Simulation summary

YCu5As (No. 123); DFT-r2SCAN; ΔH_f 0.11 eV/atom